We ran r2SCAN+rVV10 on monoclinic Li2 O3 Te1 in C2/c (temp. 600 K) and found that its median phonon MFP for thermal transport is 11 nm, its median group velocity vg of the heat carriers is 2.3 km s⁻¹ and its median lifetime of heat-carrying phonons is 4.9 ps.
When hole-type charge carriers in tetragonal Ga1 P1 Pt5 in P4/mmm is calculated with HSE06 with spin–orbit coupling, the Seebeck coefficient at room temperature and a carrier concentration of 1e+18 cm⁻³ is 1 uV/K, the Seebeck coefficient at room temperature and a carrier concentration of 1e+19 cm⁻³ is 1 uV/K, the Seebeck coefficient at room temperature and a carrier concentration of 1e+20 cm⁻³ is 2 uV/K and the Seebeck coefficient at room temperature and a carrier concentration of 1e+21 cm⁻³ is 6 uV/K.
When SrGeN in P4/nmm is calculated with LDA, the heat of formation is -0.79 eV per atom.
We ran r²SCAN on monoclinic Ag6 Sc1 Y1 in C2/m and found that its elastic modulus c46 is 6.8 GPa.
We ran r²SCAN on orthorhombic P1 Pt1 Rh1 in Pcca and found that its reflectivity at 450 nm is 48 %, its reflectivity at 550 nm is 50 %, its reflectivity at 633 nm is 53 % and its reflectivity at 650 nm is 53 %.
We ran r2SCAN+rVV10 shifted to the HSE06 gap on monoclinic Cr1 H8 N2 O4 in C2/m and found that its n (λ = 589 nm, E at 15° to c) is 1.87, its index of refraction for b-polarized light (589 nm) is 1.88 and its real part of the refractive index at 589 nm with the electric field 10° off the a axis is 1.89. Experiment gives Cr1 H8 N2 O4 (C2/m) a refractive index of 1.787 (at 589 nm, greatest principal value).
We ran r2SCAN shifted to the HSE06 gap on monoclinic Ca1 Ga4 O7 in C2/c and found that its direct-transition absorption onset at α = 1 × 10⁴ cm⁻¹ is 4.63 eV, its calculated E_onset − Eg is 0.15 eV, its direct-transition absorption onset at α = 10 × 10⁴ cm⁻¹ is 5.53 eV, its direct absorption coefficient at 589 nm is 0.00 per μm and its ideal solar conversion efficiency of a 0.5 micron thick PV cell without phonon-assisted absorption is 0.0 %.
We ran PBEsol on orthorhombic Mn1 Zn6 in Cmmm and found that its mean atomic volume is 14.5 Å³ per atom.
When hexagonal B2 Er1 Ir3 in P6/mmm is calculated with r²SCAN, the rigidity modulus is 136 GPa, the Young's modulus E is 349 GPa, the Poisson's ratio ν is 0.28, the ρ is 16 g/cm³, the bulk modulus B is 268 GPa and the universal anisotropic index is 0.40. In the lab, B2 Er1 Ir3 (C2/m) shows a density of 16.16 g/cm³ (calculated from unit cell, X-ray diffraction).
We ran HSE06 on PtAuAg2 in P4mm and found that its DOS near EF (about ±0.2 eV) is 0.304 states/eV per atom and its average vF is 10.55 10⁵ m/s.
When Au4Ag2ZnCd in I4/mmm (+1% uniaxial strain along [110]) is calculated with r²SCAN, the average lateral strain is -0.459 %.
We ran MACE-MPA-0 (machine-learned potential) on tetragonal C4 Ir5 Ru1 Ta2 in I4/mmm and found that its mean atomic volume is 11.9 Å³ per atom.